DFT results

formula	space group	functional	result
PtC₆Bi₂	R-3m	r2SCAN+rVV10	formation energy -0.01 eV atom⁻¹
Li9Al4	C2/m	r2SCAN+rVV10	ρ 1.31 g/cm3; formation energy with respect to competing phases -2 meV/atom; E_coh per atom 2.43 eV atom⁻¹; density of states at the Fermi level 0.22 per eV per atom